Formula	Space group	Method	Fraction of daylight transmitted by a 10-nm-thick film [%]	Energy width ΔE of the hyperbolic window [eV]	Absorptive part ε$_{2}$ of the interband dielectric function averaged from 800 to 2500 nm
monoclinic ScZr$_{5}$N$_{6}$	C2/m	r2SCAN	74	0.00	22
monoclinic strontium monocarbide (SrC)	C2/m	r2SCAN+rVV10	79	0.63	8.7
Sr4Au3In	Pmm2	r2SCAN	52	0.00	32
NaMo3Se3	P63/m	r2SCAN	33	0.42	0.60